DFT results

- ordered Cd0.75Zn0.25Se in R3m, under 3 GPa: DFT-r2SCAN atomic volume 26 Å^3/atom
- ordered Cd0.2Zn0.8Se0.8S0.2 in Imm2, electrons in the conduction band: r2SCAN + spin-orbit coupling Seebeck coefficient at 600 K and a carrier concentration of 1e+18 cm⁻³ -328 uV/K, Seebeck coefficient at 600 K and a carrier concentration of 1e+19 cm⁻³ -150 uV/K, Seebeck coefficient at 600 K and a carrier concentration of 1e+20 cm⁻³ -46 uV/K
- PtIr2O6 in Pmn21: DFT-r2SCAN (remark: the magnetic order is undecided) maximum magnetic moment on an individual atom 0.25 μB, saturation magnetization 0.04 T, spin polarization ratio at the Fermi energy (absolute value) 3 %, E(lowest non-FM order) − E(FM) -2 meV per magnetic atom
- FeCo6 in R-3: DFT-r2SCAN computed VBM–CBM gap 0.0 eV